We ran DFT-r2SCAN on a (20-1)-oriented surface of Sc2RuSi2 (scandium ruthenium silicide) (C2/m) (Sc termination above Si) and found that its mean tensile surface stress (τ11 + τ22)/2 is 0.6 N/m. When L21 ScAu2In(100) (a half-occupied layer of Au termination above ScIn) is calculated with DFT-r2SCAN, the mean tensile surface stress (τ11 + τ22)/2 is 0.9 N/m. We ran DFT-r2SCAN on the (010) surface of Hf3AlN (Cmcm) (ending in half a plane of Al over 2 Hf) and found that its mean tensile surface stress (τ11 + τ22)/2 is 3.0 N/m. When a (100)-oriented surface of BaSrTi2O6 (barium strontium titanium oxide) (I4mm) (a half-occupied layer of O termination above BaSrTi2O2) is calculated with DFT-r2SCAN, the mean tensile surface stress (τ11 + τ22)/2 is 0.2 N/m. When a (010)-oriented surface of CsCuS4 (cesium copper sulfide) (P212121) (S termination above CuS) is calculated with r2SCAN+rVV10, the mean tensile surface stress (τ11 + τ22)/2 is 0.0 N/m. We ran DFT-r2SCAN on a (11-22)-oriented surface of Ba3CrS5 (barium chromium sulfide) (P63/mcm) (BaS2 termination above 2 Ba) and found that its mean tensile surface stress (τ11 + τ22)/2 is 0.4 N/m. We ran DFT-r2SCAN on a (001)-oriented surface of Pd9Te4 (palladium telluride) (P21/c) (Te termination above Pd4Te) and found that its mean tensile surface stress (τ11 + τ22)/2 is 1.1 N/m. We ran DFT-r2SCAN on a (103)-oriented surface of YNi2Ge2 (yttrium nickel germanide) (I4/mmm) (Ni termination above Ge) and found that its mean tensile surface stress (τ11 + τ22)/2 is 1.1 N/m.